C26H24CoN2O12 (space group P-1); r²SCAN+rVV10; elastic constant (C45) -1.2 GPa; elastic constant (C46) -2.0 GPa; elastic constant (C56) -1.1 GPa
zinc iridium selenide (ZnIr2Se4) (space group Fd-3m), evaluated at temperature T = 300 K; r²SCAN; lattice thermal conductivity 17 W/(m K); isotopically pure lattice thermal conductivity 17 W/(m K); lattice thermal conductivity in 100 nm grains 6.4 W/(m K); lattice thermal diffusivity 9.0 mm²/s; isochoric heat capacity 1.88 MJ/(m³ K); heat capacity weighted anharmonic linewidth percent of frequency 0.99